| compound | space group | case | functional | remark | result |
|---|---|---|---|---|---|
| Na2CaPbBr6 | R3 | - | r²SCAN+rVV10 | - | field gradient Vzz (Ca) 0.157 ×10²¹ V/m²; field gradient's asymmetry (Ca) 0.00; quadrupole coupling size (Ca) 0.155 MHz; highest NQR line (Ca) 0.033 MHz; field gradient Vzz (Pb) 2.10 ×10²¹ V/m²; field gradient's asymmetry (Pb) 0.00 |
| ZnSnN2 | No. 160 | - | HSE06 | - | theoretical band gap 0.00 eV |
| CuInXeBr4 | No. 143 | - | r²SCAN+rVV10 | - | density 4.80 g/cm³; energy above competing phases 21 meV/atom; cohesive energy 2.49 eV/atom |
| CaAgAs | Pnma | - | Boltzmann equation in r²SCAN | - | share of the lattice thermal conductivity that is tunnelling between modes at 300 K by the Boltzmann equation in r2SCAN 21.00 %; ratio of the lattice thermal conductivity in r2SCAN at 300 K in the best direction to that in the worst 1.34; lattice thermal conductivity in r2SCAN at 300 K in the worst direction 1.00 W/(m K); mean width of the phonons, as a share of their frequency, in r2SCAN at 300 K 4.4 %; mean lattice thermal conductivity at 300 K by the Boltzmann equation in r2SCAN 1.13 W/(m K) |
| rhombohedral Li3In2(PO4)3 | - | p-type carriers | HSE06 + spin-orbit coupling | The holes are so heavy that they may hop rather than move in bands, which the calculation assumes | Seebeck coefficient at 300 K (doping 1e+18 per cm³) 748 μV/K; Seebeck coefficient at 300 K (doping 1e+19 per cm³) 549 μV/K; Seebeck coefficient at 300 K (doping 1e+20 per cm³) 351 μV/K; Seebeck coefficient at 300 K (doping 1e+21 per cm³) 153 μV/K |
| Co8TeO10 | I-4m2 | - | r²SCAN+U+rVV10 | - | bulk modulus 67 GPa |
| Cd2ZnO3 | No. 44 | p-type carriers | r²SCAN + spin-orbit coupling | The undoped crystal's own electrons and holes change the coefficient by 10 μV/K or more up to 10¹⁸ per cm³ at 300 K, up to 10²⁰ at 600 K and up to 10²⁰ at 900 K, and the second set's often at heavier doping and lower temperature too. Those values, of which some even have their sign reversed, hang on the gap, and on giving electrons and holes the same relaxation time. r2SCAN usually makes a gap too narrow. HSE06 gives these bands a gap of 1.25 eV | Seebeck coefficient at 600 K (doping 1e+18 per cm³) -137 μV/K; Seebeck coefficient at 600 K (doping 1e+19 per cm³) 88 μV/K; Seebeck coefficient at 600 K (doping 1e+20 per cm³) 354 μV/K; Seebeck coefficient at 600 K (doping 1e+21 per cm³) 182 μV/K |
| CaO2(001)/MgSe2(100) junction | - | - | r²SCAN+rVV10 | - | work of separation 0.37 J/m²; shortest distance across 3.06 Å; interface dipole -0.03 eV |
| amorphous HfSiO4 | - | Ti on Si's site, mean over sites | HSE06 | this method failed its lab check; a learned potential made the glass | effective correlation energy U (charge -1) 0.64 eV |
| BaAl2S4 | No. 66 | - | r²SCAN+rVV10 shifted to the HSE06 gap | - | onset of direct absorption at 1 per μm 5.21 eV; theoretical onset above band gap 0.41 eV; onset of direct absorption at 10 per μm 5.91 eV; direct absorption at 589 nm 0.00 per μm; efficiency of an ideal solar cell 0.5 μm thick by direct absorption 0.0 % |
| MgNiTa4O12 | No. 65 | (110) slab | r2SCAN | - | surface energy 1.33 J/m² |
| Na6NiCl8 | No. 225 | - | r²SCAN+U | - | volume 22.8 Å³ per atom |
| Na5Dy4Si4O16F | No. 82 | - | r2SCAN | - | largest longitudinal e 0.16 C/m²; largest longitudinal d 1.7 pC/N; largest shear d 7.2 pC/N; size of hydrostatic d 0.0 pC/N; largest longitudinal g 17.2 mV m/N; largest thickness coupling k2 0.1 % |
| V6W3Ru | No. 11 | - | r2SCAN | - | states at the Fermi level 0.60 per eV per atom |
| ordered CdTe0.75Se0.25 | No. 160 | N substituting for Se (NSe), growth conditions most conducive to defect formation | r²SCAN+rVV10 with HSE06 band edges | - | formation energy with Fermi level in mid gap 3.04 eV |
| beta-CeZnPO | - | - | r2SCAN | - | field gradient Vzz (O) -1.02 ×10²¹ V/m²; field gradient's asymmetry (O) 0.00; quadrupole coupling size (O) 0.631 MHz; highest NQR line (O) 0.189 MHz |